First-principles data

We ran DFT (PBEsol) on trigonal Co2NiSi2 in P3m1, #156 and found that its unit cell volume (10 atoms) is 123.2 Å³ and its volume per atom is 12.32 Å³.
When orthorhombic AlGaO3 in Cmc21, #36 is calculated with rVV10, the unit cell volume (Z = 4) is 206.6 Å³ and the volume per atom is 10.33 Å³.
When tetragonal Y2AuAl in P4/mmm, #123 is calculated with DFT (r2SCAN), the unit cell volume (Z = 1) is 94.24 Å³.
When cubic LaAlO3 is calculated with DFT (r2SCAN), the unit cell volume (Z = 1) is 54.13 Å³.
When Ba2NF in I41/amd is calculated with DFT (r2SCAN), the unit cell volume (Z = 4) is 370.6 Å³.
When monoclinic BiInBr6 in C2, #5 is calculated with r²SCAN+rVV10, the unit cell volume is 530.6 Å³, the number of formula units Z is 2 and the volume per atom is 33.16 Å³.
We ran PBE+D3(BJ) on monoclinic CaCdCl4 in C2/m, #12 and found that its unit cell volume is 312.1 Å³, its number of atoms in the cell is 12 and its volume per atom is 26.01 Å³.
When Ni7Au2 in P-31m is calculated with EAM (force field), the unit cell volume is 111.1 Å³ and the number of atoms in the cell is 9.